First-principles data

Formula; Space group; Functional; Remark; Magnetic moment [μB per formula unit]
Gd2Pd6In; P-3m1; LDA+U; another spin order may be lower; 14.28
CoMgTi4O8; F-43m; DFT-PBEsol; "doubtful; another spin order may be lower"; 1.01
ZrTi3Sb2; I4mm; DFT-r2SCAN; the magnetic order is undecided; 0.2
Ti3Fe3N; Fd-3m; DFT-r2SCAN; -; 4.36
CaCeBi; I4/mmm; r²SCAN+rVV10; -; 1.81
RbNaZnS2; C2/c; HSEsol; -; 0.00
PbAs2O6; P-31m; DFT-r2SCAN; -; 0.00
stannite-type Cu2CdSiTe4; -; HSEsol; -; 0.00
MnSc4Zr3N8; R-3m; DFT-r2SCAN; -; 0.00
Tb2SnSe4; P2/m; r²SCAN+rVV10; 4f moments left out; 0.00
SrTa2V2O11; R-3m; DFT-r2SCAN; -; 0.00
AgIBr; Cmce; r²SCAN+rVV10; -; 0.00